Calculated properties

* Ta2AgPd3 [Pm]: PBEsol mean distance from Pd to its 10 nearest neighbours 2.785 Å, mean distance from Ag to its 10 nearest neighbours 2.793 Å